First-principles data

crystal; symmetry; theory; result
V3IrRh; I4mm; DFT (PBEsol); "cell volume V 133.7 Å³; number of atoms in the cell 10"
orthorhombic GaFeMnO4; No. 74; r2SCAN+U; "unit cell volume (Z = 4) 302.1 Å³; volume per atom 10.79 Å³"
Zn4PtSeTe4; P4mm; DFT (PBE); "conventional cell volume 242.5 Å³; number of formula units Z 1; volume per atom 24.25 Å³"
monoclinic SnSrO2; No. 11; DFT (PBEsol); "cell volume V 162.4 Å³; number of atoms in the cell 8"
BaPd2As2; C2/m; PET-OMat-S (machine-learned potential); "volume of the unit cell 217.5 Å³; number of formula units Z 2"
V3Ru2Pt3; Immm; r2SCAN meta-GGA; "cell volume V (Z = 2) 226.9 Å³; volume per atom 14.18 Å³"
tetragonal AuNbZrHf; No. 99; r2SCAN meta-GGA; "cell volume V 78.92 Å³; number of formula units Z 1"
monoclinic SnFeSe2; No. 14; DFT (PBE); "cell volume 445.0 Å³; number of formula units Z 4; volume per atom 27.81 Å³"
trigonal Hf2MnCaSe6; No. 162; r2SCAN meta-GGA; "volume of the conventional unit cell 261.3 Å³; number of formula units Z 1"
monoclinic Mn2PbBr6; No. 12; DFT-LDA; unit-cell volume (18 atoms) 496.1 Å³
AgCuAl2S4; I-42m; DFT (PBEsol); "unit cell volume 308.7 Å³; number of formula units Z 2; volume per atom 19.29 Å³"
rhombohedral In2TeO; No. 166; DFT (PBE); "volume of the unit cell (hexagonal axes) 264.0 Å³; number of atoms in the cell 12; volume per atom 22.00 Å³"
cubic GeSi7; No. 215; DFT (PBE); "unit cell volume 166.3 Å³; number of formula units Z 1"
In4P3As; P-4m2; PET-MAD-S 1.6 (machine-learned potential); "cell volume V 211.0 Å³; number of formula units Z 1"
B2 ScCd; Pm-3m; DFT (PBEsol); "unit-cell volume (2 atoms) 42.34 Å³; volume per atom 21.17 Å³"
orthorhombic In2SMoO8; No. 65; HSE06 hybrid DFT; "volume of the conventional unit cell 259.8 Å³; number of formula units Z 2; volume per atom 10.83 Å³"
rhombohedral Al2PAs; No. 160; r2SCAN+D4; "unit cell volume (hexagonal axes) 257.8 Å³; number of formula units Z 3; volume per atom 21.48 Å³"
orthorhombic CdLaRbTe3; No. 63; r2SCAN+rVV10; "cell volume 898.1 Å³; number of atoms in the cell 24; volume per atom 37.42 Å³"
hexagonal VHf; No. 187; WC; unit cell volume (Z = 1) 35.93 Å³
tetragonal BiPdLaSb; No. 129; r2SCAN meta-GGA; unit cell volume (8 atoms) 215.6 Å³
rhombohedral Sb8Te3; No. 166; r2SCAN meta-GGA; unit cell volume (hexagonal axes, 33 atoms) 1080 Å³
hexagonal Al3IrHf3Si2; No. 189; DFT (PBEsol); volume of the unit cell (Z = 1) 146.5 Å³
tetragonal Al2CuCo; No. 123; DFT (PBE); "cell volume 50.00 Å³; number of formula units Z 1"
cubic Ar2KRuF6; No. 225; r2SCAN meta-GGA; "unit cell volume 767.6 Å³; number of atoms in the cell 40"